monoclinic RbKCaPbO₄ in P2/m by HSE06 hybrid DFT (remark: doubtful: it includes the strain energy of another functional's geometry) → energy of mixing ΔE_mix (reference states: K₂CaPbO₄ and Rb₂CaPbO₄, both in space group P2/m) 16.14 meV per atom